EAM (force field) gives Fe$_2$CoPdNi$_2$ in #12 (remark: without LO-TO splitting) a highest Γ-point phonon frequency of 287 cm⁻¹.

PET-OMAD-S (machine-learned potential) gives Ge2SnS2Te in P-3m1 (remark: without LO-TO splitting) a highest Γ-point phonon frequency of 225 cm⁻¹.

r²SCAN gives In$_2$Al$_5$P$_3$Bi$_4$ in #160 (on the lattice of In2Al5P3Sb4) (remark: without LO-TO splitting) a highest Γ-point phonon frequency of 443 cm⁻¹.

PBEsol gives Mg$_3$Hf$_2$TiIr$_3$Ga$_3$ in #44 (+3.6% biaxial strain in the (001) plane, other dimensions held) (remark: without LO-TO splitting) a highest Γ-point phonon frequency of 329 cm⁻¹.

HSE06 gives Cu$_3$AsTe$_4$ in #215 (at 0.5 GPa) (remark: without LO-TO splitting) a highest Γ-point phonon frequency of 203 cm⁻¹.

PBEsol predicts that Pt2AgCu4 in R3m (remark: without LO-TO splitting) has a highest Γ-point phonon frequency of 258 cm⁻¹.

MEAM (force field) predicts that D1a WNi$_4$ (remark: without LO-TO splitting) has a highest Γ-point phonon frequency of 303 cm⁻¹.

HSE06 predicts that CaYSn$_2$ in #123 (remark: without LO-TO splitting) has a highest Γ-point phonon frequency of 199 cm⁻¹.

HSEsol predicts that CdBe$_4$Te$_5$ in #82 (remark: without LO-TO splitting) has a highest Γ-point phonon frequency of 491 cm⁻¹.

rVV10 gives SrPbCu$_2$O$_2$S$_2$ in #156 (remark: without LO-TO splitting) a highest Γ-point phonon frequency of 471 cm⁻¹.

PET-MAD-S 1.6 (machine-learned potential) predicts that AuCoS2 in P63/mmc (remark: without LO-TO splitting) has a highest Γ-point phonon frequency of 436 cm⁻¹.

r²SCAN predicts that GePN3 in P21 (remark: without LO-TO splitting) has a highest Γ-point phonon frequency of 1233 cm⁻¹.

PBEsol predicts that Sr$_2$LuPO$_6$ in #225 (started as Fm-3m) (remark: without LO-TO splitting) has a highest Γ-point phonon frequency of 834 cm⁻¹.

r²SCAN+rVV10 predicts that B-beta caesium tin iodide (remark: without LO-TO splitting) has a highest Γ-point phonon frequency of 116 cm⁻¹.

PBEsol gives Rb$_2$LiLuF$_6$ in #225 (remark: without LO-TO splitting) a highest Γ-point phonon frequency of 493 cm⁻¹.

r²SCAN+U predicts that Ca$_3$Mo$_2$Si$_3$O$_{12}$ in #230 (remark: without LO-TO splitting) has a highest Γ-point phonon frequency of 1000 cm⁻¹.

r²SCAN predicts that Sr$_4$In$_6$O$_{12}$Te in #217 (remark: without LO-TO splitting) has a highest Γ-point phonon frequency of 675 cm⁻¹.

PBEsol gives Ge3Si2C in P3m1 (+0.5% biaxial strain in the (10-10) plane) (remark: without LO-TO splitting) a highest Γ-point phonon frequency of 731 cm⁻¹.

PET-MAD-S 1.6 (machine-learned potential) gives Sn$_3$ZnS$_4$ in #166 (remark: without LO-TO splitting) a highest Γ-point phonon frequency of 254 cm⁻¹.

r²SCAN+rVV10 gives Sr$_3$TeS$_2$ in #164 (remark: without LO-TO splitting) a highest Γ-point phonon frequency of 250 cm⁻¹.

EAM (force field) predicts that Ta8Ni in I4/mmm (remark: without LO-TO splitting) has a highest Γ-point phonon frequency of 160 cm⁻¹.

PET-MAD-S 1.6 (machine-learned potential) gives AgCu$_2$GaS$_4$ in #31 (remark: without LO-TO splitting) a highest Γ-point phonon frequency of 342 cm⁻¹.

PBEsol predicts that Na$_2$HgSnCl$_6$ in #146 (remark: without LO-TO splitting) has a highest Γ-point phonon frequency of 232 cm⁻¹.

r²SCAN+D4 predicts that Cs$_3$PS$_3$ in #160 (remark: without LO-TO splitting) has a highest Γ-point phonon frequency of 448 cm⁻¹.